Computed values

When Ce2RhSi3 (space group P6/mmm) is calculated with DFT-r2SCAN, the rhodium site moment is -0.05 Bohr magnetons. When KYTe2 (space group R-3m, No. 166) (at 300 K) is calculated with r2SCAN+rVV10, the a-axis lattice thermal conductivity is 4.2 W/m-K, the b-axis lattice thermal conductivity is 4.2 W/m-K and the κ_L along c is 2.4 W/m-K. We ran DFT-r2SCAN on Cu3Au8Ga2 (space group P2/m, No. 10) and found that its Cu 3d electron count per atom (filled states) is 9.8, its occupied Cu 3d band center relative to the Fermi level is -2.54 eV, its Au 5d electron count per atom (filled states) is 9.7, its occupied Au 5d band center relative to the Fermi level is -4.79 eV, its Ga 4s electron count per atom (filled states) is 1.4 and its occupied Ga 4s band center relative to the Fermi level is -6.84 eV. When YHSe (space group P-6m2) is calculated with DFT-HSE06, the calculated VBM–CBM gap is 2.30 eV. When In4Ga3Sn (space group Pc, No. 7) is calculated with DFT-r2SCAN, the In 5s electron count per atom (filled states) is 1.3, the occupied In 5s band center relative to the Fermi level is -4.66 eV, the In 5p electron count per atom (filled states) is 1.6, the occupied In 5p band center relative to the Fermi level is -3.74 eV, the Ga 4s electron count per atom (filled states) is 1.2 and the occupied Ga 4s band center relative to the Fermi level is -5.84 eV. We ran r2SCAN+rVV10 on La3CoSn7 (space group Amm2) and found that its formation energy from the elements is -0.64 eV atom⁻¹. We ran DFT-r2SCAN on Sr3Mg4Si4 (space group Immm, No. 71) and found that its calculated VBM–CBM gap is 0.00 eV. We ran DFT-r2SCAN on MgCu4P2 (space group P42/mnm, No. 136) and found that its majority-minus-minority spin polarisation of the current is 0.00 %, its lowest Drude plasma frequency in any crystal direction is 2.59 eV, its maximum plasma frequency over all directions is 3.98 eV, its ρλ figure of merit is 31.1 10⁻¹⁶ Ω m², its minimum ρλ over the transport axes is 19.2 10⁻¹⁶ Ω m² and its ρλ along the worst axis is 44.8 10⁻¹⁶ Ω m².